| crystal | space group | theory | result |
|---|---|---|---|
| SrPt₂AlSi | I4̄m2 | r2SCAN | strontium electric field gradient (V_zz) 5.24 ×10²¹ V/m²; Sr quadrupolar asymmetry parameter η_Q 0.00; Sr quadrupolar coupling constant C_Q (absolute value) 38.7 MHz; highest zero-field quadrupole resonance frequency of the Sr nuclei 6.44 MHz; aluminum electric field gradient (V_zz) -0.49 ×10²¹ V/m²; Al quadrupolar asymmetry parameter η_Q 0.00 |
| RbGdSeS | R3m | r2SCAN+rVV10 | mean Gd spin moment together with the spin it induces in its surroundings 7 μB |